Ge3As2Te6 in R3m, No. 160 | r²SCAN+rVV10 | states at the Fermi level per eV per atom of its element (Ge 4s) 0.025 | states at the Fermi level per eV per atom of its element (Ge 4p) 0.034 | states at the Fermi level per eV per atom of its element (As 4s) 0.003 | states at the Fermi level per eV per atom of its element (As 4p) 0.11 | states at the Fermi level per eV per atom of its element (Te 5s) 0.005 | states at the Fermi level per eV per atom of its element (Te 5p) 0.066
Mg2RuGa3 in P63/mmc, No. 194 | r2SCAN meta-GGA | states at the Fermi level per eV per atom of its element (Ru 4d) 1.01 | states at the Fermi level per eV per atom of its element (Ga 4s) 0.059 | states at the Fermi level per eV per atom of its element (Ga 4p) 0.48
Sc5Ir2In4 in Pbam, No. 55 | r2SCAN meta-GGA | states at the Fermi level per eV per atom of its element (Sc 3d) 0.55 | states at the Fermi level per eV per atom of its element (Ir 5d) 0.18 | states at the Fermi level per eV per atom of its element (In 5s) 0.024 | states at the Fermi level per eV per atom of its element (In 5p) 0.31
ZrAu3Zn2 in P-3m1 | r2SCAN meta-GGA | states at the Fermi level per eV per atom of its element (Zr 4d) 1.13 | states at the Fermi level per eV per atom of its element (Au 5d) 0.089 | states at the Fermi level per eV per atom of its element (Zn 3d) 0.007
Cs4Th3PuS8 in R-3m, No. 166 | r²SCAN+rVV10 | states at the Fermi level per eV per atom of its element (Th 6d) 1.04 | states at the Fermi level per eV per atom of its element (Th 5f) 0.26 | states at the Fermi level per eV per atom of its element (Pu 6d) 0.65 | states at the Fermi level per eV per atom of its element (Pu 5f) 0.81 | states at the Fermi level per eV per atom of its element (S 3p) 0.075
K4Tl3Cl8 in C2/m, No. 12 | r²SCAN+rVV10 | states at the Fermi level per eV per atom of its element (Tl 6s) 0.87 | states at the Fermi level per eV per atom of its element (Tl 6p) 0.031 | states at the Fermi level per eV per atom of its element (Cl 3p) 0.58
BaCa2YAu4 in R-3m, No. 166 | r2SCAN meta-GGA | states at the Fermi level per eV per atom of its element (Ba 5d) 1.00 | states at the Fermi level per eV per atom of its element (Ca 3d) 0.43 | states at the Fermi level per eV per atom of its element (Y 4d) 1.02 | states at the Fermi level per eV per atom of its element (Au 5d) 0.053
AgAuTa2S4 in P-3m1, No. 164 | r2SCAN meta-GGA | states at the Fermi level per eV per atom of its element (Ag 4d) 0.013 | states at the Fermi level per eV per atom of its element (Au 5d) 0.017 | states at the Fermi level per eV per atom of its element (Ta 5d) 0.28 | states at the Fermi level per eV per atom of its element (S 3p) 0.032